Simulation summary

CoPd₃ (R3̄m) / DFT-r2SCAN / formation energy relative to the convex hull 30 meV atom⁻¹ / cohesive energy E_c 4.25 eV atom⁻¹ / density of states at the Fermi level 0.84 per eV per atom / γ_band 7.96 mJ/(mol K²) / density 11.17 g cm⁻³
Ti₆WFe₅ (Immm) / DFT-r2SCAN / formation energy relative to the convex hull 78 meV atom⁻¹ / cohesive energy E_c 5.07 eV atom⁻¹ / density of states at the Fermi level 0.73 per eV per atom / γ_band 20.5 mJ/(mol K²) / density 7.46 g cm⁻³ / E_form (SOC) -0.119 eV atom⁻¹